Simulation summary

monoclinic N<sub>6</sub>Np<sub>2</sub>PuSr<sub>3</sub> (C2/m); hybrid DFT (HSE06); calculated band gap: 0.72 eV
tetragonal Ag<sub>2</sub>Cu<sub>2</sub>Te<sub>4</sub>Ti (I-42m), -0.75% isotropic strain within the (001) plane; hybrid DFT (HSE06); volume: 26.9 Å³ per atom
rhombohedral C<sub>2</sub>NbTi<sub>3</sub> (R-3m); MACE-MPA-0 (machine-learned potential); lowest optical phonon at the zone centre (negative if imaginary): 165.1 cm⁻¹
cubic ZrO<sub>2</sub> (111)/PbS (100) heterojunction; r2SCAN+rVV10 with HSE06 band edges; valence offset (film less substrate): -2.92 eV; conduction offset (film less substrate): 1.63 eV
monoclinic Ge<sub>3</sub>Se<sub>2</sub>Te (P2<sub>1</sub>/m), conduction electrons; r2SCAN + spin-orbit coupling (remark: The undoped crystal's own electrons and holes change the coefficient by 10 μV/K or more up to 10¹⁸ per cm³ at 300 K, up to 10¹⁹ at 600 K and up to 10²⁰ at 900 K, and the second set's often at heavier doping and lower temperature too. Those values hang on the gap, and on giving electrons and holes the same relaxation time. r2SCAN usually makes a gap too narrow. HSE06 gives these bands a gap of 0.42 eV); Seebeck coefficient at 300 K (doping 1e+18 per cm³): -398 μV/K; Seebeck coefficient at 300 K (doping 1e+19 per cm³): -219 μV/K; Seebeck coefficient at 300 K (doping 1e+20 per cm³): -72 μV/K; Seebeck coefficient at 300 K (doping 1e+21 per cm³): -55 μV/K
tetragonal FeNNi<sub>2</sub>Pt (P4/mmm); DFT (r2SCAN); site moments (Fe): 2.86 μB; site moments (Ni): 0.45 μB; site moments (Pt): 0.40 μB
rhombohedral AuCaLa<sub>2</sub> (R-3m); PET-OMat-S (machine-learned potential); formation energy: -0.28 eV per atom
orthorhombic IrPt<sub>3</sub>Sc<sub>4</sub> (Pmmm); DFT (r2SCAN); states at Fermi level with spin-orbit coupling: 0.51 per eV per atom; cohesive energy with spin-orbit coupling: 5.96 eV/atom
rhombohedral GaIn<sub>2</sub>LaO<sub>6</sub> (R-3); hybrid DFT (HSE06); lowest optical phonon at the zone centre (negative if imaginary): 102.7 cm⁻¹
tetragonal CuPZr<sub>4</sub> (P4/mcc); DFT (r2SCAN); width of hyperbolic range: 0.00 eV; mean interband ε2 from 800 to 2500 nm: 48
Ba3AlN3 (P21/c); DFT (r2SCAN); field gradient Vzz (Al): 2.01 ×10²¹ V/m²; field gradient's asymmetry (Al): 0.32; quadrupole coupling size (Al): 7.13 MHz; highest NQR line (Al): 2.10 MHz
SrS2 (C2/c); r2SCAN+rVV10; mean Bader basin volume (Sr): 18.6 Å³; mean Bader basin volume (S): 28.5 Å³